Calculated properties

Q: What does PBEsol give for Cs2PdSe2 (Immm)?
A: The dominant Raman peak position (shifts > 50 cm⁻¹) is 192 cm-1, the Raman scattering efficiency of the strongest peak above 50 cm⁻¹ is 866.9 10⁻⁹ per cm and steradian, the combined scattering efficiency of all Raman peaks above 50 cm⁻¹ (longitudinal optical phonons omitted) is 2189.5 10⁻⁹ per cm and steradian, the area of the dominant Raman line normalised to that of the whole spectrum is 40 % and the maximum zone-center phonon frequency without the nonanalytic correction is 232 cm-1.